At the PET-MAD-S 1.6 (machine-learned potential) level, B3Al3N5P [P3m1] shows a wavenumber of the lowest-lying optical phonon at the Brillouin zone centre (negative if imaginary) of 52.45 cm-1.
According to r²SCAN, VTaNb2C4 [I-4m2, No. 119] has a wavenumber of the lowest-lying optical phonon at the Brillouin zone centre (negative if imaginary) of 163.4 cm-1.
At the GGA-PBEsol level, WMoN [R3m, No. 160] shows a wavenumber of the lowest-lying optical phonon at the Brillouin zone centre (negative if imaginary) of 121.8 cm-1, a 300 K lattice-scattering resistivity in the basal plane of 28.27 uOhm cm, a ρ_ph(300 K) along c of 42.25 uOhm cm, a total EPC strength λ of 0.650 and an electron MFP at 300 K of 3.606 nm.
At the r²SCAN level, tetragonal TiH2 shows a wavenumber of the lowest-lying optical phonon at the Brillouin zone centre (negative if imaginary) of 1088 cm-1.
According to GGA-PBEsol, LaLiSi3 [I4mm, No. 107] has a wavenumber of the lowest-lying optical phonon at the Brillouin zone centre (negative if imaginary) of -66.41 cm-1.
According to GGA-PBE, TiWMoAl [F-43m] has a wavenumber of the lowest-lying optical phonon at the Brillouin zone centre (negative if imaginary) of 129.5 cm-1.
At the PET-MAD-S 1.6 (machine-learned potential) level, A15 Ta3Au [Pm-3n, No. 223] shows a wavenumber of the lowest-lying optical phonon at the Brillouin zone centre (negative if imaginary) of 55.53 cm-1.
According to GGA-PBEsol, GaScN2 [R3m] has a wavenumber of the lowest-lying optical phonon at the Brillouin zone centre (negative if imaginary) of 124.1 cm-1, a directionally averaged lattice thermal conductivity κ_L at 300 K of 52.58 W/(m K), a 300 K lattice thermal conductivity (LTC) transverse to the c axis of 60.86 W/(m K), a c-axis κ_lat at 300 K of 36.02 W/(m K) and a mean phonon thermal conductivity κ_ph at 300 K, excluding phonon-isotope scattering of 54.47 W/(m K).